First-principles data

Ta2V2Mo3 (C2/m) by r²SCAN -> interband imaginary permittivity ε″ at 0.5 eV 111, interband imaginary permittivity ε″ at 0.75 eV 65, interband imaginary permittivity ε″ at 1 eV 39, interband imaginary permittivity ε″ at 1.25 eV 32, interband imaginary permittivity ε″ at 1.5 eV 30, interband imaginary permittivity ε″ at 2 eV 26
Tl5PS4F2 (#38) by r²SCAN -> r2SCAN E_g w/o SOC 1.85 eV
ZrCu4Zn (F-43m) by r²SCAN -> unit-cell parameter a 6.878 Å, crystallographic density D_x 8.385 g cm⁻³, mean nearest-neighbour (NN) spacing 2.565 Å
VCu7 (#225) by HSE06 -> lowest zone-centre optic mode frequency (negative when imaginary) 96.77 cm-1
Sr2Ag2US6 (#12) by r²SCAN+rVV10 -> E_form -1.39 eV atom⁻¹
LiFeSe4O10 (Pnc2) by r²SCAN+U -> lithium phonon band centre 298 cm-1, iron phonon band centre 230 cm-1, selenium phonon band centre 247 cm-1, oxygen phonon band centre 416 cm-1
F-43m NbFeSb(110) on I-42d CuInSe2(110) by r²SCAN+rVV10 -> ideal work of separation (W_sep) 2.07 J/m2, minimum distance across the interface d_min 2.37 Å, interfacial dipole energy -0.200 eV
Ag4Au3In2 (P-1) by r²SCAN -> 450 nm reflectance 73 %, 550 nm reflectance 77 %, 633 nm reflectance 77 %, 650 nm reflectance 78 %
TiS3 (#11), scheme: MBD-FI, parts: layers by the tool for HSE06 with many-body dispersion -> exfoliation energy per unit area from dispersion-uncorrected HSE06 -2.9 meV/Å²
Pt6Zn2B (#225) by r²SCAN -> bulk modulus B 224 GPa
Nb3WB4 (#8) by optB88-vdW (remark: doubtful: it includes the strain energy of another functional's geometry) -> E_form -0.67 eV atom⁻¹
L12 PdCu3 (Pm-3m), Bi substituting for Cu, 1 in 24 by BEEF-vdW -> D(E) averaged from about 0.4 eV below to about 0.4 eV above E_F 0.275 states/eV per atom
Rb2AgPuCl6 (#87) by r²SCAN+U -> spin splitting between the valence band edges 0.58 eV, E_CBM(opposite spin) − E_CBM 1.56 eV
Gd2Re3B6 (C2/c), (11-1) surface, ending in B over Gd by r²SCAN -> outward displacement of the outermost B atoms relative to the slab centre -0.20 Å
TiNb2Au (#123) by r²SCAN -> ρλ figure of merit along the worst transport axis 12.2 ×10⁻¹⁶ Ω m²
HoWO4Cl (#12) by r²SCAN (remark: 4f levels left out) -> energy above the ground-state hull 0.0 meV/atom, crystallographic density D_x 6.21 g cm⁻³, heat of formation with spin-orbit effects included -2.837 eV atom⁻¹
Heusler Co2FeGe by r²SCAN -> crystallographic density D_x 8.83 g cm⁻³, decomposition energy ΔE_d (compound minus competing phases) -23 meV/atom, atomization energy per atom 4.69 eV atom⁻¹
ThSiS4 (#14) by PBEsol -> bulk modulus B 73 GPa
Pb2ZrTiO6 (#146) by r²SCAN -> cell volume per atom 13.6 A^3/atom
Na2BiPuSe4 (#10) by r²SCAN+rVV10 -> splitting between the top valence band and the next same-spin band 0.09 eV
Li2CN2 (#139), point defect O_N, in the growth environment that most promotes this defect by r²SCAN with HSE06 band edges -> ΔH_f (E_F = E_VBM + E_g/2) 2.23 eV
SrTi0.75Ge0.25O3/KSbO3 heterojunction grown on SrTi0.75Ge0.25O3(001) by a dielectric-dependent hybrid + SOC -> valence band offset ΔE_v (positive if lower in KSbO3) 0.828 eV, calculated bandgap of SrTi0.75Ge0.25O3 3.645 eV, calculated bandgap of KSbO3 1.797 eV
C27H41NO8S (#1) by r²SCAN + SOC -> spin splitting of the valence band 0.00 meV, conduction-band spin splitting 0.00 meV
YCu6Zn6 (#71) by r²SCAN -> V_zz at the Y nucleus 4.14 ×10²¹ V/m², (V_xx − V_yy)/V_zz at the Y site 0.19
MgPdF6 (11-20) with a KPrTe2 (10-11) overlayer by r²SCAN+rVV10 -> ideal work of separation (W_sep) 2.75 J/m2, minimum distance across the interface d_min 2.26 Å, interfacial dipole energy -4.66 eV
ordered Mg0.5Cd0.5Te (#115), point defect Mn_Mg, in the growth environment that most promotes this defect by r²SCAN+rVV10 with HSE06 band edges (remark: further charges may be stable) -> defect formation energy of the -1 charge state for E_F at the valence band edge 2.99 eV
Ba3CaSi2 (Ibam) by r²SCAN -> energy above the ground-state hull 44 meV/atom, atomization energy per atom 3.37 eV atom⁻¹, crystallographic density D_x 3.75 g cm⁻³
CsDyZnTe3 (#63) by AM05 -> E_form -1.07 eV atom⁻¹
ScTiP2 (R-3m), at 10 GPa by r²SCAN -> calculated energy gap 0.00 eV
CrIr3 (#194) by r²SCAN + SOC -> m_orb(Cr) for M ∥ c 0.072 Bohr magnetons, m_L(Cr) with spins along the a direction 0.092 Bohr magnetons
Pd5Au2Cu (#139) by WC -> D(E) averaged from about 0.2 eV below to about 0.2 eV above E_F 1.048 states/eV per atom
FrAmS2 (#166) by r²SCAN+rVV10 -> NN Am–S separation 2.82 Å, NN Fr–S separation 3.56 Å